Calculated properties

According to r2SCAN+rVV10 and r2SCAN, Sn3In2F8 (C2/c, no. 15) has a vibrational frequency with the highest IR intensity of 158 cm⁻¹, an intensity of the strongest IR band of 818 km/mol, an infrared intensity sum of 4251 km/mol and a largest ω_LO among the polar modes of 479 cm⁻¹.
At the DFT-r2SCAN level, BaB5O7F3 (Cmc21) shows a vibrational frequency with the highest IR intensity of 1378 cm⁻¹, an intensity of the strongest IR band of 1714 km/mol, an infrared intensity sum of 12892 km/mol and a largest ω_LO among the polar modes of 1477 cm⁻¹.
According to DFT-r2SCAN, ZnNaP (P4/nmm, no. 129) has a vibrational frequency with the highest IR intensity of 206 cm⁻¹, an intensity of the strongest IR band of 885 km/mol, an infrared intensity sum of 1105 km/mol and a largest ω_LO among the polar modes of 321 cm⁻¹.
According to r2SCAN+U and HSE06, double perovskite MoCoBa2O6 has a vibrational frequency with the highest IR intensity of 343 cm⁻¹, an intensity of the strongest IR band of 4059 km/mol, an infrared intensity sum of 11723 km/mol and a largest ω_LO among the polar modes of 708 cm⁻¹.
According to DFT-r2SCAN, Bi2LuO4Cl (P4/mmm, no. 123) has a vibrational frequency with the highest IR intensity of 272 cm⁻¹, an intensity of the strongest IR band of 3924 km/mol, an infrared intensity sum of 6597 km/mol and a largest ω_LO among the polar modes of 560 cm⁻¹.
At the r2SCAN+rVV10 and r2SCAN level, Ag2Ba2Se3 (C2/m, no. 12) shows a vibrational frequency with the highest IR intensity of 127 cm⁻¹, an intensity of the strongest IR band of 250 km/mol, an infrared intensity sum of 1095 km/mol and a largest ω_LO among the polar modes of 182 cm⁻¹.
At the r2SCAN+U and HSE06 level, Ca2TiMoO6 (P-1) shows a vibrational frequency with the highest IR intensity of 82 cm⁻¹, an intensity of the strongest IR band of 1642 km/mol, an infrared intensity sum of 16348 km/mol and a largest ω_LO among the polar modes of 744 cm⁻¹.
At the r2SCAN+U and HSE06 level, Rh3FeZn2O8 (R-3m, no. 166) shows a vibrational frequency with the highest IR intensity of 529 cm⁻¹, an intensity of the strongest IR band of 3597 km/mol, an infrared intensity sum of 7985 km/mol and a largest ω_LO among the polar modes of 657 cm⁻¹.
According to r2SCAN+U and HSE06, MnTi4(PO4)6 (R-3) has a vibrational frequency with the highest IR intensity of 948 cm⁻¹, an intensity of the strongest IR band of 12249 km/mol, an infrared intensity sum of 53568 km/mol and a largest ω_LO among the polar modes of 1283 cm⁻¹.
At the r2SCAN+U and HSE06 level, HfMn3Ba4O12 (R-3m, no. 166) shows a vibrational frequency with the highest IR intensity of 552 cm⁻¹, an intensity of the strongest IR band of 4188 km/mol, an infrared intensity sum of 21304 km/mol and a largest ω_LO among the polar modes of 745 cm⁻¹.
At the r2SCAN+rVV10 and r2SCAN level, Sr3AlP3 (Cmce) shows a vibrational frequency with the highest IR intensity of 371 cm⁻¹, an intensity of the strongest IR band of 685 km/mol, an infrared intensity sum of 3812 km/mol and a largest ω_LO among the polar modes of 425 cm⁻¹.
According to DFT-r2SCAN, ScInO3 (R-3) has a vibrational frequency with the highest IR intensity of 409 cm⁻¹, an intensity of the strongest IR band of 1860 km/mol, an infrared intensity sum of 4629 km/mol and a largest ω_LO among the polar modes of 672 cm⁻¹.
According to DFT-r2SCAN, ZnCa2AsP (Cmc21, no. 36) has a vibrational frequency with the highest IR intensity of 261 cm⁻¹, an intensity of the strongest IR band of 430 km/mol, an infrared intensity sum of 2206 km/mol and a largest ω_LO among the polar modes of 314 cm⁻¹.
According to DFT-r2SCAN, NaMgCl3 (R-3) has a vibrational frequency with the highest IR intensity of 247 cm⁻¹, an intensity of the strongest IR band of 575 km/mol, an infrared intensity sum of 997 km/mol and a largest ω_LO among the polar modes of 363 cm⁻¹.
At the r2SCAN+rVV10 and r2SCAN level, Cd2SeS (P3m1, no. 156) shows a vibrational frequency with the highest IR intensity of 233 cm⁻¹, an intensity of the strongest IR band of 344 km/mol, an infrared intensity sum of 883 km/mol and a largest ω_LO among the polar modes of 293 cm⁻¹.
At the DFT-r2SCAN level, KCaBe2(BO3)2F (P-31c) shows a vibrational frequency with the highest IR intensity of 1259 cm⁻¹, an intensity of the strongest IR band of 4584 km/mol, an infrared intensity sum of 9744 km/mol and a largest ω_LO among the polar modes of 1402 cm⁻¹.
At the DFT-r2SCAN level, ZrLa2SrO6 (R3, no. 146) shows a vibrational frequency with the highest IR intensity of 312 cm⁻¹, an intensity of the strongest IR band of 4057 km/mol, an infrared intensity sum of 9819 km/mol and a largest ω_LO among the polar modes of 625 cm⁻¹.
At the DFT-r2SCAN level, Ta4Li2O11 (R-3c, no. 167) shows a vibrational frequency with the highest IR intensity of 512 cm⁻¹, an intensity of the strongest IR band of 3064 km/mol, an infrared intensity sum of 27262 km/mol and a largest ω_LO among the polar modes of 917 cm⁻¹.
According to r2SCAN+rVV10 and r2SCAN, 3R-MoSeS (R3m) has a vibrational frequency with the highest IR intensity of 353 cm⁻¹, an intensity of the strongest IR band of 41.5 km/mol, an infrared intensity sum of 68.8 km/mol and a largest ω_LO among the polar modes of 441 cm⁻¹.
According to r2SCAN+rVV10 and r2SCAN, ZnSrBaS3 (Pnma, no. 62) has a vibrational frequency with the highest IR intensity of 182 cm⁻¹, an intensity of the strongest IR band of 513 km/mol, an infrared intensity sum of 2035 km/mol and a largest ω_LO among the polar modes of 336 cm⁻¹.
At the DFT-r2SCAN level, tolovkite (IrSbS) (P213, no. 198) shows a vibrational frequency with the highest IR intensity of 213 cm⁻¹, an intensity of the strongest IR band of 266 km/mol, an infrared intensity sum of 555 km/mol and a largest ω_LO among the polar modes of 358 cm⁻¹.
According to r2SCAN and HSE06, VCr2S4 (Cm, no. 8) has a vibrational frequency with the highest IR intensity of 258 cm⁻¹, an intensity of the strongest IR band of 359 km/mol, an infrared intensity sum of 1980 km/mol and a largest ω_LO among the polar modes of 391 cm⁻¹.
According to DFT-r2SCAN, Nd2BaO4 (Pnma, no. 62) has a vibrational frequency with the highest IR intensity of 218 cm⁻¹, an intensity of the strongest IR band of 1985 km/mol, an infrared intensity sum of 6081 km/mol and a largest ω_LO among the polar modes of 569 cm⁻¹.
At the r2SCAN+rVV10 and r2SCAN level, Sb2Si3O9 (P63/m, no. 176) shows a vibrational frequency with the highest IR intensity of 989 cm⁻¹, an intensity of the strongest IR band of 3135 km/mol, an infrared intensity sum of 12563 km/mol and a largest ω_LO among the polar modes of 1126 cm⁻¹.
At the r2SCAN+U and HSE06 level, elpasolite CrKCs2F6 shows a vibrational frequency with the highest IR intensity of 504 cm⁻¹, an intensity of the strongest IR band of 1437 km/mol, an infrared intensity sum of 2028 km/mol and a largest ω_LO among the polar modes of 565 cm⁻¹.
At the DFT-r2SCAN level, sillimanite (Al2SiO5) (Pnma) shows a vibrational frequency with the highest IR intensity of 561 cm⁻¹, an intensity of the strongest IR band of 784 km/mol, an infrared intensity sum of 6204 km/mol and a largest ω_LO among the polar modes of 1233 cm⁻¹.
At the DFT-r2SCAN level, ScRb2Si4O10F (I4/m, no. 87) shows a vibrational frequency with the highest IR intensity of 1034 cm⁻¹, an intensity of the strongest IR band of 5388 km/mol, an infrared intensity sum of 13709 km/mol and a largest ω_LO among the polar modes of 1181 cm⁻¹.
At the r2SCAN+rVV10 and r2SCAN level, Sn2Se3S (Pm, no. 6) shows a vibrational frequency with the highest IR intensity of 154 cm⁻¹, an intensity of the strongest IR band of 601 km/mol, an infrared intensity sum of 1827 km/mol and a largest ω_LO among the polar modes of 307 cm⁻¹.
At the r2SCAN+U and HSE06 level, FeCaP2O7 (P-1, no. 2) shows a vibrational frequency with the highest IR intensity of 1049 cm⁻¹, an intensity of the strongest IR band of 1160 km/mol, an infrared intensity sum of 7526 km/mol and a largest ω_LO among the polar modes of 1234 cm⁻¹.
At the DFT-r2SCAN level, Ga4CaBaO8 (P-31m, no. 162) shows a vibrational frequency with the highest IR intensity of 537 cm⁻¹, an intensity of the strongest IR band of 2373 km/mol, an infrared intensity sum of 7805 km/mol and a largest ω_LO among the polar modes of 884 cm⁻¹.
According to r2SCAN+rVV10 and PBEsol+U, Al2MnTe4 (I-42m, no. 121) has a vibrational frequency with the highest IR intensity of 272 cm⁻¹, an intensity of the strongest IR band of 1120 km/mol, an infrared intensity sum of 1794 km/mol and a largest ω_LO among the polar modes of 370 cm⁻¹.